DFT results

1. andalusite (Al₂SiO₅): HSE06 theoretical smallest direct gap 6.86 eV, calculated density 3.15 g/cm^3, E_hull (compound itself excluded from the hull) -3 meV per atom [observed: band gap 9.2 eV (andalusite, 300 K, normal-incidence specular reflectance), density 3.2 g/cm³ (andalusite)]
2. orthorhombic VSI [Pnma]: r2SCAN+rVV10 max. atomic moment 1.74 μ_B, net magnetization 0.30 T, energy of the lowest non-ferromagnetic order relative to the ferromagnetic state 1 meV per magnetic atom
3. monoclinic SrAl₄O₇(110)/cubic MgS(100): r2SCAN+rVV10 with HSE06 band edges valence band offset E_v(SrAl₄O₇) − E_v(MgS) -1.57 eV, conduction band offset E_c(SrAl₄O₇) − E_c(MgS) 0.185 eV
4. orthorhombic Ni₂Cu₃Ga [Cmcm]: r2SCAN lightness (L*) 82, color coordinate a* 1, b* value 4, C* (CIELAB color) 4